{"compound": "ReMoTe₄", "system": "sheet", "method": "optB88-vdW", "density of states within about 0.2 eV of the Fermi level [states/eV per atom]": 0.462}
{"compound": "CuPtF6", "space_group": "Cc", "method": "r2SCAN", "hole mass (at 20° from [10−1]) [m_e]": 24, "hole mass (along b) [m_e]": 27}
{"compound": "MgRuF₆", "space_group": "#148", "method": "r2SCAN", "vibrational free energy (50 K) [meV/atom]": 57, "vibrational free energy (100 K) [meV/atom]": 56, "vibrational free energy (200 K) [meV/atom]": 45, "vibrational free energy (298 K) [meV/atom]": 26, "vibrational free energy (600 K) [meV/atom]": -69, "vibrational free energy (1000 K) [meV/atom]": -253}
{"compound": "C₁₂H₁₀Ho₂O₁₆", "space_group": "#2", "method": "r²SCAN+rVV10", "distance to the next valence band [eV]": 0.00}
{"compound": "ZrGa", "space_group": "I41/amd", "system": "(103) surface, ending in Zr over Zr and 2 Ga", "method": "r2SCAN", "surface energy [J/m²]": 2.25}
{"compound": "Pt₂B", "space_group": "#58", "method": "r2SCAN", "elastic constant (C44) [GPa]": 50.3, "elastic constant (C55) [GPa]": 68.1, "elastic constant (C66) [GPa]": 126}
{"compound": "NdPt2B", "space_group": "P6222", "method": "r2SCAN", "field gradient Vzz (B) [×10²¹ V/m²]": 0.95, "field gradient's asymmetry (B)": 0.49, "quadrupole coupling size (B) [MHz]": 0.932, "highest NQR line (B) [MHz]": 0.484}
{"compound": "Cd₃BeTe₄", "space_group": "#215", "method": "r²SCAN+rVV10", "net moment [μB per atom]": 0.00}
{"compound": "Pb₃MgSe₂Te₂", "space_group": "#160", "system": "ε_biax = -1% in the (10-10) plane", "method": "PBEsol", "lowest optical phonon at the zone centre (negative if imaginary) [cm⁻¹]": 40.00}
{"compound": "InGaAsP", "space_group": "P-4m2", "system": "+0.75% uniaxial strain along [001]", "method": "PET-OMat-S (machine-learned potential)", "lowest optical phonon at the zone centre (negative if imaginary) [cm⁻¹]": 50.90}
{"compound": "hexagonal terbium sesquioxide", "system": "under biaxial strain of +2% in the (0001) plane, other dimensions fixed", "method": "PBEsol", "net moment [μB per atom]": 2.40}
{"compound": "Li4SrYb2P4", "space_group": "Immm", "method": "r2SCAN", "mean Bader charge (Li) [e]": 0.85, "mean Bader charge (Sr) [e]": 1.36, "mean Bader charge (Yb) [e]": 1.43, "mean Bader charge (P) [e]": -1.91}
{"compound": "Hf₂TiNiRh₂Al₃", "space_group": "#38", "method": "r2SCAN", "remark": "metallic, and in good metals electrons carry most of the heat", "bulk over shear modulus": 2.34, "longitudinal sound speed [km/s]": 5.42, "transverse sound speed [km/s]": 2.83, "mean sound speed [km/s]": 3.16, "Debye temperature [K]": 375, "minimum lattice thermal conductivity [W/(m K)]": 0.98}
{"compound": "YbB2O4Cl", "space_group": "P-1", "method": "r²SCAN shifted to the HSE06 gap", "refractive index at 589 nm (at 22° from a)": 1.71, "refractive index at 589 nm (at 34° from c)": 1.85, "refractive index at 589 nm (at 42° from b)": 1.95}
{"compound": "V₂SF₄", "space_group": "#129", "method": "r²SCAN+U", "volume [Å³ per atom]": 15.2}
{"compound": "double perovskite Ba₂CaTeO₆", "system": "V(Te), in the growth environment that most promotes this defect", "method": "r²SCAN with HSE06 band edges", "remark": "further charges may be stable", "formation energy with Fermi level in mid gap [eV]": 6.43}
{"compound": "Ba2CaMnFe2F14", "space_group": "C2/c", "method": "HSE06", "calculated least direct gap [eV]": 2.74}
{"compound": "WCo₂Pt", "space_group": "#119", "method": "r2SCAN", "wavelength (dip in reflectance) [nm]": 610, "reflectance (dip in reflectance) [%]": 55}
{"compound": "CaPdPt₂B", "space_group": "#123", "method": "r2SCAN", "permittivity at 633 nm (ε1)": 6.5, "permittivity at 633 nm (ε2)": 21}
{"compound": "delta-uranyl oxide", "system": "Liᵢ", "method": "DD-RSH-CAM", "remark": "The perfect crystal gains by a distortion that a defect or a carrier set off in another calculation, so it is probably unstable at 0 K, and these numbers are for the undistorted form", "transition level above valence band (+1/0) [eV]": 2.00, "transition level below conduction band (+1/0) [eV]": 2.53}
{"compound": "BaZrN₂", "space_group": "#166", "method": "WC", "density of states within about 0.2 eV of the Fermi level [states/eV per atom]": 0.170, "mean Fermi velocity [10⁵ m/s]": 2.837}
{"compound": "NaMnP", "space_group": "P4/nmm", "method": "r²SCAN and HSE06", "highest polar longitudinal frequency [cm-1]": 333}
{"compound": "Ca₃SiO₄Cl₂", "space_group": "#14", "method": "r²SCAN shifted to the HSE06 gap", "onset of direct absorption at 1 per μm [eV]": 6.75, "calculated onset above band gap [eV]": 0.66, "onset of direct absorption at 10 per μm [eV]": 7.62, "direct absorption at 589 nm [per μm]": 0.00, "efficiency of an ideal solar cell 0.5 μm thick by direct absorption [%]": 0.0}
{"compound": "K2UTiO6", "space_group": "Fm-3m", "method": "r²SCAN with spin–orbit coupling", "valence split off energy [eV]": 0.018, "valence spin splitting [meV]": 0.00, "valence spin splitting coefficient α [eV Å]": 0.00, "conduction spin splitting [meV]": 0.00, "conduction spin splitting coefficient α [eV Å]": 0.00}